compound & space group & functional & result \\
\hline
AlGa3In2P4Sb2 & No. 8 & SOGGA & unit cell volume 582.6 Å³; number of atoms in the cell 24; volume per atom 24.28 Å³ \\
GeSiC2 & P-6m2 & MACE-MPA-0+D3(BJ) (machine-learned potential) & unit cell volume (4 atoms) 54.81 Å³ \\
PdS2 & No. 61 & WC & volume of the conventional unit cell 212.9 Å³; number of formula units Z 4 \\
AlCuIr2 & No. 225 & HSEsol & volume of the conventional unit cell (16 atoms) 205.7 Å³ \\
HfCeK2S4 & No. 10 & r2SCAN+rVV10 & unit cell volume (8 atoms) 197.3 Å³; volume per atom 24.66 Å³ \\
C14H12F4I2N2 & P21/c & rVV10 & unit cell volume 787.8 Å³; number of formula units Z 2; volume per atom 11.59 Å³ \\
Sc2PAs & P63/mmc & PBEsol & volume of the unit cell 153.8 Å³; number of atoms in the cell 8; volume per atom 19.23 Å³ \\
Al5Sr3 & No. 194 & r2SCAN & cell volume (16 atoms) 422.6 Å³ \\
GaLiF4 & No. 166 & SevenNet-0 (machine-learned potential) & unit cell volume (hexagonal axes, 18 atoms) 184.2 Å³ \\
InHg2AgTe4 & No. 121 & r2SCAN+rVV10 & unit cell volume 546.4 Å³; number of formula units Z 2 \\
YLi9 & No. 166 & r2SCAN & unit cell volume (hexagonal axes, 60 atoms) 1409 Å³ \\
OsCrFeLiO6 & No. 146 & r2SCAN & unit cell volume (hexagonal axes) 301.8 Å³; number of atoms in the cell 30 \\
Hf6NbCr2In3 & Cmmm & HSEsol & volume of the unit cell 461.1 Å³; number of formula units Z 2 \\
Na2H2OS & No. 6 & PBE & volume of the conventional unit cell 90.78 Å³; number of formula units Z 1 \\
TaRb3S2Se2 & No. 42 & MS0 & unit-cell volume (32 atoms) 1135 Å³; volume per atom 35.47 Å³ \\
Al2GaInN4 & No. 6 & PBE+D3(BJ) & unit-cell volume 95.07 Å³; number of atoms in the cell 8 \\